Computed values

Pb2Sn8SeSTe8 (Cmmm); MACE-MPA-0 (machine-learned potential); unit-cell volume 1278 Å³; number of atoms in the cell 40; volume per atom 31.95 Å³
CdHgSe2 (I-42d); GGA-PBEsol; unit-cell volume 458.0 Å³; number of formula units Z 4; volume per atom 28.63 Å³
TiTa2NbC4 (Pmm2); LDA; unit-cell volume (8 atoms) 84.69 Å³
VZn2Ge (P4/mmm); GGA-PBEsol; unit-cell volume 55.02 Å³; number of formula units Z 1; volume per atom 13.76 Å³
Tl2ZrS3 (P21/m); GGA-PBE; unit-cell volume (Z = 2) 322.6 Å³; volume per atom 26.88 Å³
RbZn2(BO3)Br2 (R32); r²SCAN; unit-cell volume (hexagonal axes) 634.2 Å³; number of atoms in the cell 27; volume per atom 23.49 Å³
famatinite-type Cu3SbSe4; GGA-PBE; unit-cell volume 375.9 Å³; number of formula units Z 2; volume per atom 23.49 Å³
LaVO4 (P21/c); r²SCAN; unit-cell volume (Z = 4) 334.3 Å³
Ag2Ga (P-6m2); r²SCAN; unit-cell volume (Z = 2) 102.5 Å³
BiMnOsO6 (P42nm); r2SCAN+U; unit-cell volume (Z = 2) 227.2 Å³; volume per atom 12.62 Å³
Mg2IrZnO6 (R3); MACE-MPA-0 (machine-learned potential); unit-cell volume (hexagonal axes, Z = 3) 328.7 Å³
Sc3SnTe2 (Immm); HSE; unit-cell volume (Z = 2) 303.9 Å³; volume per atom 25.32 Å³